Calculated properties

AgCo2Sc8 (space group Imm2) | r2SCAN | E above hull: 30 meV per atom | atomisation energy per atom: 4.19 eV/atom | DOS(EF): 0.59 per eV per atom | bare electronic specific heat coefficient γ: 15.4 mJ/(mol K²) | mass density: 4.36 g/cm³
SnNiCoMg (space group F-43m) | r2SCAN | E above hull: 80 meV per atom | atomisation energy per atom: 3.71 eV/atom | DOS(EF): 0.27 per eV per atom | bare electronic specific heat coefficient γ: 2.56 mJ/(mol K²) | mass density: 7.51 g/cm³ | E_form (SOC): -0.125 eV/atom
Mo2Ta5 (space group C2/m) | r2SCAN | E above hull: 0.0 meV per atom | atomisation energy per atom: 7.43 eV/atom | DOS(EF): 0.80 per eV per atom | bare electronic specific heat coefficient γ: 13.30 mJ/(mol K²) | mass density: 15.07 g/cm³ | E_form (SOC): -0.147 eV/atom
ZrCeNaS4 (space group Imma) | r2SCAN+rVV10 | E above hull: 101 meV per atom | atomisation energy per atom: 5.32 eV/atom | DOS(EF): 0.31 per eV per atom | bare electronic specific heat coefficient γ: 5.18 mJ/(mol K²) | mass density: 3.49 g/cm³
ordered CaGa1.5Al0.5 (space group Fmmm) | r2SCAN | E above hull: 36 meV per atom | atomisation energy per atom: 3.22 eV/atom | DOS(EF): 0.46 per eV per atom | bare electronic specific heat coefficient γ: 3.27 mJ/(mol K²) | mass density: 3.77 g/cm³
Sr3Ca2Al5Sn (space group P-6m2) | r2SCAN | E above hull: 61 meV per atom | atomisation energy per atom: 3.19 eV/atom | DOS(EF): 0.37 per eV per atom | bare electronic specific heat coefficient γ: 9.6 mJ/(mol K²) | mass density: 3.26 g/cm³ | E_form (SOC): -0.392 eV/atom
CaPtIn5 (space group P4/mmm) | r2SCAN | E above hull: 16 meV per atom | atomisation energy per atom: 3.32 eV/atom | DOS(EF): 0.33 per eV per atom | bare electronic specific heat coefficient γ: 5.46 mJ/(mol K²) | mass density: 8.08 g/cm³ | E_form (SOC): -0.497 eV/atom
Pt4PdY (space group F-43m) | r2SCAN | E above hull: 0.0 meV per atom | atomisation energy per atom: 5.91 eV/atom | DOS(EF): 0.57 per eV per atom | bare electronic specific heat coefficient γ: 7.98 mJ/(mol K²) | mass density: 15.49 g/cm³ | E_form (SOC): -0.739 eV/atom
Sc3SiC (space group P4/mbm) | r2SCAN | E above hull: 0.0 meV per atom | atomisation energy per atom: 5.65 eV/atom | DOS(EF): 0.50 per eV per atom | bare electronic specific heat coefficient γ: 5.85 mJ/(mol K²) | mass density: 3.37 g/cm³
CoNb2Si2 (space group C2/m) | r2SCAN | E above hull: 19 meV per atom | atomisation energy per atom: 6.05 eV/atom | DOS(EF): 0.30 per eV per atom | bare electronic specific heat coefficient γ: 3.60 mJ/(mol K²) | mass density: 7.06 g/cm³
U3Rb2Po6 (space group C2/m) | r2SCAN+rVV10 | E above hull: 23 meV per atom | atomisation energy per atom: 4.00 eV/atom | DOS(EF): 0.43 per eV per atom | bare electronic specific heat coefficient γ: 11.1 mJ/(mol K²) | mass density: 7.46 g/cm³ | E_form (SOC): -0.778 eV/atom
Ba2Pd6InAs (space group R-3m) | r2SCAN | E above hull: 50 meV per atom | atomisation energy per atom: 4.06 eV/atom | DOS(EF): 0.17 per eV per atom | bare electronic specific heat coefficient γ: 3.9 mJ/(mol K²) | mass density: 7.90 g/cm³
Al12Co (space group Im-3) | r2SCAN | E above hull: 67 meV per atom | atomisation energy per atom: 3.73 eV/atom | DOS(EF): 0.40 per eV per atom | bare electronic specific heat coefficient γ: 12.2 mJ/(mol K²) | mass density: 3.12 g/cm³
In5Mg2 (space group I4/mmm) | r2SCAN | E above hull: 11 meV per atom | atomisation energy per atom: 2.29 eV/atom | DOS(EF): 0.29 per eV per atom | bare electronic specific heat coefficient γ: 4.69 mJ/(mol K²) | mass density: 5.83 g/cm³
OsHgCl5 (space group P-1) | r2SCAN+rVV10 | E above hull: 72 meV per atom | atomisation energy per atom: 2.92 eV/atom | DOS(EF): 0.24 per eV per atom | bare electronic specific heat coefficient γ: 3.85 mJ/(mol K²) | mass density: 5.32 g/cm³ | E_form (SOC): -0.658 eV/atom
Pt2MgY2 (space group P4/mbm) | r2SCAN | E above hull: 42 meV per atom | atomisation energy per atom: 5.37 eV/atom | DOS(EF): 0.63 per eV per atom | bare electronic specific heat coefficient γ: 7.45 mJ/(mol K²) | mass density: 8.92 g/cm³ | E_form (SOC): -1.081 eV/atom
YRh2In (space group Fm-3m) | r2SCAN | E above hull: 0.0 meV per atom | atomisation energy per atom: 5.16 eV/atom | DOS(EF): 0.25 per eV per atom | bare electronic specific heat coefficient γ: 2.36 mJ/(mol K²) | mass density: 9.47 g/cm³
Sn2Y4Ge (space group C2/m) | r2SCAN | E above hull: 94 meV per atom | atomisation energy per atom: 4.68 eV/atom | DOS(EF): 0.48 per eV per atom | bare electronic specific heat coefficient γ: 7.91 mJ/(mol K²) | mass density: 5.69 g/cm³ | E_form (SOC): -0.836 eV/atom
OsHfP (space group P-62m) | r2SCAN | E above hull: 15 meV per atom | atomisation energy per atom: 6.91 eV/atom | DOS(EF): 0.62 per eV per atom | bare electronic specific heat coefficient γ: 4.35 mJ/(mol K²) | mass density: 14.72 g/cm³ | E_form (SOC): -0.942 eV/atom
WNbTa2 (space group P4/mmm) | r2SCAN | E above hull: 20 meV per atom | atomisation energy per atom: 7.62 eV/atom | DOS(EF): 1.04 per eV per atom | bare electronic specific heat coefficient γ: 9.84 mJ/(mol K²) | mass density: 15.27 g/cm³ | E_form (SOC): -0.037 eV/atom
Sn4Pt3Rh (space group P2/m) | r2SCAN | E above hull: 0.0 meV per atom | atomisation energy per atom: 5.03 eV/atom | DOS(EF): 0.39 per eV per atom | bare electronic specific heat coefficient γ: 7.36 mJ/(mol K²) | mass density: 12.08 g/cm³ | E_form (SOC): -0.558 eV/atom
Al2AuPt2 (space group P4/mbm) | r2SCAN | E above hull: 48 meV per atom | atomisation energy per atom: 5.23 eV/atom | DOS(EF): 0.19 per eV per atom | bare electronic specific heat coefficient γ: 2.25 mJ/(mol K²) | mass density: 13.83 g/cm³ | E_form (SOC): -0.819 eV/atom
RhNi14Co (space group Amm2) | r2SCAN | E above hull: 23 meV per atom | atomisation energy per atom: 4.69 eV/atom | DOS(EF): 1.12 per eV per atom | bare electronic specific heat coefficient γ: 42.1 mJ/(mol K²) | mass density: 9.43 g/cm³
Cu2Mg2Sr (space group C2/m) | r2SCAN | E above hull: 48 meV per atom | atomisation energy per atom: 2.67 eV/atom | DOS(EF): 0.47 per eV per atom | bare electronic specific heat coefficient γ: 5.50 mJ/(mol K²) | mass density: 3.80 g/cm³
Al2GaPd2NiHf3 (space group Amm2) | r2SCAN | E above hull: 10 meV per atom | atomisation energy per atom: 5.39 eV/atom | DOS(EF): 0.24 per eV per atom | bare electronic specific heat coefficient γ: 5.04 mJ/(mol K²) | mass density: 10.34 g/cm³ | E_form (SOC): -0.728 eV/atom
GaPdSc4 (space group Cm) | r2SCAN | E above hull: 77 meV per atom | atomisation energy per atom: 4.37 eV/atom | DOS(EF): 0.70 per eV per atom | bare electronic specific heat coefficient γ: 9.96 mJ/(mol K²) | mass density: 4.65 g/cm³
LaY4Sb5 (space group Immm) | r2SCAN+rVV10 | E above hull: 13 meV per atom | atomisation energy per atom: 4.97 eV/atom | DOS(EF): 0.11 per eV per atom | bare electronic specific heat coefficient γ: 2.5 mJ/(mol K²) | mass density: 5.99 g/cm³ | E_form (SOC): -1.417 eV/atom
SrYRh2Zn (space group Imm2) | r2SCAN | E above hull: 63 meV per atom | atomisation energy per atom: 4.20 eV/atom | DOS(EF): 0.43 per eV per atom | bare electronic specific heat coefficient γ: 5.10 mJ/(mol K²) | mass density: 7.09 g/cm³
AuCuTiHf (space group P4mm) | r2SCAN | E above hull: 42 meV per atom | atomisation energy per atom: 4.93 eV/atom | DOS(EF): 0.54 per eV per atom | bare electronic specific heat coefficient γ: 5.12 mJ/(mol K²) | mass density: 12.09 g/cm³ | E_form (SOC): -0.360 eV/atom
Sc2Sn (space group P63/mmc) | r2SCAN | E above hull: 32 meV per atom | atomisation energy per atom: 4.41 eV/atom | DOS(EF): 0.46 per eV per atom | bare electronic specific heat coefficient γ: 3.27 mJ/(mol K²) | mass density: 5.09 g/cm³ | E_form (SOC): -0.640 eV/atom
L10 AlMn | r2SCAN | E above hull: 0.0 meV per atom | atomisation energy per atom: 3.73 eV/atom | DOS(EF): 0.36 per eV per atom | bare electronic specific heat coefficient γ: 1.70 mJ/(mol K²) | mass density: 4.90 g/cm³ [lab value: AlMn (τ (L1_0), P4/mmm): density = 5.2 g/cm³]
SrMg9Ag2 (space group I41/amd) | r2SCAN | E above hull: 0.0 meV per atom | atomisation energy per atom: 2.04 eV/atom | DOS(EF): 0.50 per eV per atom | bare electronic specific heat coefficient γ: 14.2 mJ/(mol K²) | mass density: 3.08 g/cm³